[r2SCAN] GdTa4C5 (I4/m): crystallographic density Dx = 13.12 g/cm^3, crystal binding energy relative to isolated atoms = 7.96 eV/atom, DOS at the Fermi level = 0.28 per eV per atom
[r2SCAN] CaSnF6 (R-3): crystallographic density Dx = 3.28 g/cm^3, energy relative to the most stable decomposition products = -90 meV per atom, crystal binding energy relative to isolated atoms = 4.65 eV/atom
[r2SCAN] YCuAl₂ (No. 166): crystallographic density Dx = 4.79 g/cm^3, energy relative to the most stable decomposition products = 19 meV per atom, crystal binding energy relative to isolated atoms = 4.30 eV/atom, DOS at the Fermi level = 0.53 per eV per atom
[r2SCAN] Cd₂Ta₂O₇ (No. 227): crystallographic density Dx = 8.27 g/cm^3, crystal binding energy relative to isolated atoms = 5.95 eV/atom
[r2SCAN+rVV10] ZrOS (No. 156): crystallographic density Dx = 4.56 g/cm^3, energy relative to the most stable decomposition products = 229 meV per atom, crystal binding energy relative to isolated atoms = 6.58 eV/atom; vs observed: ZrOS (cubic, P213): density = 4.87 g/cm³
[r2SCAN+rVV10] CsNaTl₂Cl₆ (No. 146): crystallographic density Dx = 4.48 g/cm^3, crystal binding energy relative to isolated atoms = 3.01 eV/atom
[r2SCAN+rVV10] Gd(OH)₂Cl·H₂O (No. 12): crystallographic density Dx = 4.07 g/cm^3, energy relative to the most stable decomposition products = 48 meV per atom, crystal binding energy relative to isolated atoms = 4.47 eV/atom
[PBE] Y2PuRu (P4/mmm): crystallographic density Dx = 8.45 g/cm^3, energy relative to the most stable decomposition products = 115 meV per atom, crystal binding energy relative to isolated atoms = 4.75 eV/atom, DOS at the Fermi level = 1.25 per eV per atom
[optB86b-vdW] (H₃O)Cl·H₂O (No. 6): crystallographic density Dx = 1.42 g/cm^3, energy relative to the most stable decomposition products = 16 meV per atom; vs observed: HCl(H2O)2 (solid, P21/c): density = 1.46 g/cm³
[PBE] CdSbS₂Br (No. 12): crystallographic density Dx = 4.83 g/cm^3, energy relative to the most stable decomposition products = 14 meV per atom, crystal binding energy relative to isolated atoms = 2.71 eV/atom
[r2SCAN+rVV10] LuCuAl (No. 189): crystallographic density Dx = 8.31 g/cm^3, energy relative to the most stable decomposition products = -71 meV per atom, crystal binding energy relative to isolated atoms = 4.65 eV/atom, DOS at the Fermi level = 0.54 per eV per atom
[r2SCAN+U] VOF (No. 84): crystallographic density Dx = 4.36 g/cm^3, energy relative to the most stable decomposition products = -30 meV per atom; vs observed: VOF (rutile, P42/mnm): density = 4.46 g/cm³ (directly observed density)